DFT results

Al-site Fe (FeAl) in La$_{3}$AlO$_{6}$ (space group Cmc2$_{1}$, no. 36) was studied in r2SCAN with HSE06 band edges (remark: further charges may be stable; Its formation energy is below zero at every Fermi level, so either the crystal takes up this defect in bulk, or a competing phase that would limit it isn't listed), where its N$_{unpaired}$ (q = -3) equals 2.
Within r2SCAN with HSE06 band edges, Te-site Ni (NiTe) in BaGeTeO$_{6}$ (space group P$\bar{6}$c2, no. 188) (remark: further charges may be stable) is found to have a N$_{unpaired}$ (q = +1) of 3, a N$_{unpaired}$ (q = 0) of 2, a N$_{unpaired}$ (q = -1) of 1 and a N$_{unpaired}$ (q = -2) of 0.00.
Within r2SCAN with HSE06 band edges, Al-site Mg (MgAl) in ZnInAlO$_{4}$ (space group Cmcm, no. 63) (remark: further charges may be stable) is found to have a N$_{unpaired}$ (q = 0) of 1 and a N$_{unpaired}$ (q = -1) of 0.00.
A Ti-site vacancy (VTi) in Ba$_{2}$ZrTiO$_{6}$ (space group Fm$\bar{3}$m, no. 225) was studied in r2SCAN with HSE06 band edges (remark: further charges may be stable), where its N$_{unpaired}$ (q = +1) equals 1, its N$_{unpaired}$ (q = 0) equals 0.00 and its N$_{unpaired}$ (q = -4) equals 0.00.
Zn-site Li (LiZn) in MgZn$_{3}$O$_{4}$ (space group Cm, no. 8) (at (0.25, 0, 0.91), Wyckoff 2a) was studied in r2SCAN with HSE06 band edges (remark: further charges may be stable), where its N$_{unpaired}$ (q = 0) equals 1 and its N$_{unpaired}$ (q = -1) equals 0.00.
Within r2SCAN with HSE06 band edges, B-site Ge (GeB) in CoBO$_{3}$ (space group R$\bar{3}$c, no. 167) is found to have a N$_{unpaired}$ (q = +1) of 0.00 and a N$_{unpaired}$ (q = 0) of 3.
Within r2SCAN with HSE06 band edges, O vacancy in tetragonal LaOF (space group P4/nmm) (remark: further charges may be stable) is found to have a N$_{unpaired}$ (q = +2) of 0.00, a N$_{unpaired}$ (q = +1) of 1, a N$_{unpaired}$ (q = 0) of 0.00 and a N$_{unpaired}$ (q = -1) of 1.
Within r2SCAN with HSE06 band edges, N on O's site in MgCoBO4 (space group Pnma) (site 4c at 0.42 0.25 0.25) is found to have a N$_{unpaired}$ (q = +1) of 0.00, a N$_{unpaired}$ (q = 0) of 1 and a N$_{unpaired}$ (q = -1) of 0.00.
Within r2SCAN+rVV10 with HSE06 band edges, Si on As's site in K2GeAs2 (space group Ibam) (remark: further charges may be stable) is found to have a N$_{unpaired}$ (q = 0) of 1 and a N$_{unpaired}$ (q = -1) of 0.00.
Within r2SCAN with HSE06 band edges, a F interstitial (F$_\text{i}$) in BaAuSF (space group Cmme, no. 67) is found to have a N$_{unpaired}$ (q = 0) of 1 and a N$_{unpaired}$ (q = -1) of 0.00.
Mg on Sc's site in Sr2ScSbO6 (space group P21/c) was studied in r2SCAN with HSE06 band edges, where its N$_{unpaired}$ (q = +1) equals 0.00, its N$_{unpaired}$ (q = 0) equals 1 and its N$_{unpaired}$ (q = -1) equals 0.00.
Within r2SCAN with HSE06 band edges, Nb-site W (WNb) in 1:2 ordered perovskite Ba$_{3}$MgNb$_{2}$O$_{9}$ (remark: further charges may be stable) is found to have a N$_{unpaired}$ (q = +1) of 0.00 and a N$_{unpaired}$ (q = 0) of 1.
Within r2SCAN with HSE06 band edges, S-site P (PS) in SrS$_{2}$ (space group I4/mcm, no. 140) (remark: further charges may be stable) is found to have a N$_{unpaired}$ (q = 0) of 1 and a N$_{unpaired}$ (q = -1) of 0.00.
Y-site Mg (MgY) in Y$_{6}$TeO$_{12}$ (space group R$\bar{3}$, no. 148) was studied in r2SCAN with HSE06 band edges, where its N$_{unpaired}$ (q = +1) equals 0.00, its N$_{unpaired}$ (q = 0) equals 1 and its N$_{unpaired}$ (q = -1) equals 0.00.
Within r2SCAN with HSE06 band edges, Ga-site La (LaGa) in wurtzite GaN (space group P6$_{3}$mc, no. 186) is found to have a N$_{unpaired}$ (q = +1) of 1 and a N$_{unpaired}$ (q = 0) of 0.00.
Within r2SCAN with HSE06 band edges, a Rb-site vacancy (VRb) in RbH$_{2}$I$_{3}$O$_{9}$ (space group P1, no. 1) (at (0, 0, 0), Wyckoff 1a) (remark: further charges may be stable) is found to have a N$_{unpaired}$ (q = 0) of 1 and a N$_{unpaired}$ (q = -1) of 0.00.